First-principles data

As measured, SmAlO3 (perovskite, Pnma) has a formation enthalpy of -1790 kJ/mol, or -3.7104 eV/atom (298 K). According to GGA-PBE, SmAlO3 [R-3c] has a formation energy per atom of -3.2 eV/atom.
According to r²SCAN+rVV10, CuAl3Te5 [C2221] has a calculated density of 4.92 g/cm³, a decomposition energy (negative if stable) of 7 meV per atom and a cohesive energy of the solid of 3.56 eV/atom.
At the r²SCAN+rVV10 level, TaNb4Sb2Te2 [Cm, monoclinic] shows a V/N of 22 Å^3/atom.
According to GGA-PBE, sodium gadolinium fluoride (Na2Gd3F11) [P1, triclinic] has a net magnetization of 0.4 Bohr magnetons per atom.
At the r²SCAN+D3 level, CsSbAsF7 [P21, monoclinic] shows a V/N of 19 Å^3/atom.
When RbClO4 (Pnma) is measured, the density is 3.01 g/cm³. At the r²SCAN level, RbClO4 [Pnma, orthorhombic] shows a calculated density of 3.07 g/cm³, a decomposition energy (negative if stable) of 18 meV per atom and a cohesive energy of the solid of 2.98 eV/atom.
According to GGA-PBE, cesium lithium chloride (CsLi2Cl3) [I4/mmm, tetragonal] has a V/N of 25 Å^3/atom.
According to r²SCAN+rVV10, Tl2Se3(PF6)2 [P-1, triclinic] has a formation energy per atom of -2.3 eV/atom.
According to GGA-PBEsol, B2 IrAl [Pm-3m, cubic] (biaxial ε_∥ = -1%, (001) plane) has a V/N of 13 Å^3/atom.
According to PET-OMAD-S (machine-learned potential), silver aluminum gallium telluride (Ag2AlGaTe4) [I-4, tetragonal] has a V/N of 30 Å^3/atom.
At the r²SCAN level, the Li-Mg-Zr compound LiMg2Zr [P4/mmm, tetragonal] (remark: the magnetic order is undecided) shows a net magnetization of 0.2 Bohr magnetons per atom.
According to r²SCAN, La2AsH3 [P-3m1, trigonal] has a formation energy per atom of -1.1 eV/atom.